DFT results

According to EAM (force field), CoPtNi3 (R3m, #160) has a unit cell volume (hexagonal axes, Z = 3) of 175.3 Å³.
According to r²SCAN, CaC2As2 (P-1, #2) has a unit cell volume (Z = 12) of 1071 Å³.
At the r²SCAN level, TiMn2 Laves phase shows a unit cell volume (12 atoms) of 170.9 Å³.
At the r²SCAN level, FePtB (Fmmm) shows a unit cell volume (Z = 8) of 265.5 Å³ and a volume per atom of 11.06 Å³.
At the GGA-PBEsol level, SrZn2Sb2 (P-3m1) shows a unit cell volume of 131.2 Å³, a number of formula units Z of 1 and a volume per atom of 26.24 Å³.
According to r²SCAN, Sc12Ni6Cu (Im-3, #204) has a unit cell volume (Z = 2) of 712.1 Å³.
At the N12 level, In2GaNAs2 (P3m1, #156) shows a unit cell volume (6 atoms) of 130.1 Å³.
At the HSE level, B4 MgSe shows a unit cell volume (4 atoms) of 105.5 Å³.
At the HSE level, Ag2CuPS4 (Aem2, #39) shows a unit cell volume (Z = 4) of 649.2 Å³.
At the GGA-PBEsol level, CdZnO2 (P3m1, #156) shows a unit cell volume of 223.1 Å³, a number of formula units Z of 4 and a volume per atom of 13.95 Å³.
According to r²SCAN, L12 Pt3Pb (Pm-3m, #221) has a unit cell volume of 68.60 Å³ and a number of formula units Z of 1.
According to r2SCAN+rVV10, VW7Se16 (P-6m2, #187) has a unit cell volume of 493.0 Å³ and a number of formula units Z of 1.